Calculated properties

DFT (r2SCAN) run on Ti5S8 (C2/m) finished: cell volume = 471.1 Å³, number of atoms in the cell = 26
DFT-PBE run on zinc-blende CdSe (F-43m) finished: cell volume (8 atoms) = 239.5 Å³, volume per atom = 29.93 Å³
DFT-PBEsol run on Cd₂Hg₄STe₅ (P3m1, No. 156) finished: cell volume (12 atoms) = 393.3 Å³
DFT (r2SCAN) run on Pd₅Au₂In₂ (Cmcm, No. 63) finished: cell volume (Z = 4) = 592.6 Å³
r2SCAN+U run on Na₂CuMnCl₆ (P1, No. 1) finished: cell volume (10 atoms) = 245.1 Å³
hybrid DFT (HSE06) run on In₅As₄Sb (R3m, No. 160) finished: cell volume (hexagonal axes) = 893.3 Å³, number of formula units Z = 3
Stillinger-Weber (force field) run on Cd₂HgSeTe₂ (P3m1, No. 156) finished: cell volume = 190.6 Å³, number of atoms in the cell = 6, volume per atom = 31.76 Å³
vdW-DF3-opt2 run on Ni3Cu2Ge (Cmmm) finished: cell volume (Z = 2) = 135.4 Å³
DFT (r2SCAN) run on Ti4In2BO (P-3m1) finished: cell volume (8 atoms) = 122.8 Å³, volume per atom = 15.36 Å³
PET-MAD-S 1.6 (machine-learned potential) run on Nb₃SbO₈F₄ (Pmm2, No. 25) finished: cell volume (16 atoms) = 242.7 Å³
hybrid DFT (HSE06) run on Ti₂NbSb (P4/mmm, No. 123) finished: cell volume (Z = 1) = 71.42 Å³
DFT (r2SCAN) run on Mg₂AgIn₈ (P4/mmm, No. 123) finished: cell volume = 268.4 Å³, number of atoms in the cell = 11